Calculated properties

* AsO$_2$ in I4$_1$/amd: PET-OMAD-S (machine-learned potential) conventional cell volume (12 atoms) 148.9 Å³
* HgCd4Te5 in R3m: r2SCAN+rVV10 conventional cell volume (hexagonal axes, 30 atoms) 1039 Å³, volume per atom 34.63 Å³
* LaYMo$_2$N$_6$ in C2/c: DFT (r2SCAN) conventional cell volume 649.2 Å³, number of formula units Z 4
* Zn$_2$Cd$_2$OTe$_3$ in C2: DFT (r2SCAN) conventional cell volume (16 atoms) 415.8 Å³, volume per atom 25.99 Å³
* Co3Pt3Fe2 in R3m: MACE-MPA-0 (machine-learned potential) conventional cell volume (hexagonal axes, 24 atoms) 321.3 Å³, volume per atom 13.39 Å³
* monoclinic Nb6C5 in C2/m: DFT (PBEsol) conventional cell volume 261.7 Å³, number of atoms in the cell 22
* GeWO5 in Amm2: PET-OMat-S (machine-learned potential) conventional cell volume 182.2 Å³, number of atoms in the cell 14, volume per atom 13.01 Å³
* NaGa$_2$Br$_3$ in I4/mmm: r2SCAN+rVV10 conventional cell volume (12 atoms) 343.7 Å³
* SiSSe in P3m1: PBE+D3(BJ) conventional cell volume 57.86 Å³, number of formula units Z 1
* CoRh2Se4 in C2/m: DFT (PBEsol) conventional cell volume (14 atoms) 236.9 Å³
* Ta$_2$AlO$_6$ in P4$_2$/mnm: PET-OMat-S (machine-learned potential) conventional cell volume 197.6 Å³, number of atoms in the cell 18
* Hf2ZnHgO6 in R3: MACE-MPA-0 (machine-learned potential) conventional cell volume (hexagonal axes) 389.9 Å³, number of atoms in the cell 30